Simulation summary

Mg₄CdZnO₆ [P3̄m1, trigonal] by r2SCAN -> volume of the conventional unit cell 119.7 Å³, number of atoms in the cell 12, volume per atom 9.973 Å³
ordered MnMo₀.₅W₀.₅PtNi [Fmmm, orthorhombic] by PET-OMat-S (machine-learned potential) -> volume of the conventional unit cell 428.1 Å³, number of atoms in the cell 32
Na₂Fe₅F₁₂ [P1̄, triclinic] by r2SCAN+U -> volume of the conventional unit cell (19 atoms) 252.3 Å³
TaWPt₆ [P6̄m2, hexagonal] by mBEEF -> volume of the conventional unit cell 118.8 Å³, number of formula units Z 1, volume per atom 14.85 Å³
Zn₃In₄Te₉ [C2, monoclinic] by r2SCAN+rVV10 -> volume of the conventional unit cell 1052 Å³, number of formula units Z 2
WO(PO4) [P21] by r2SCAN+U+rVV10 -> volume of the conventional unit cell 378.8 Å³, number of formula units Z 4
CdHg4STe4 [Imm2] by PET-OMat-S (machine-learned potential) -> volume of the conventional unit cell (20 atoms) 691.1 Å³, volume per atom 34.55 Å³
LaFCl₂ [R3m, rhombohedral] by BLYP+D3 -> volume of the conventional unit cell (hexagonal axes, Z = 3) 288.1 Å³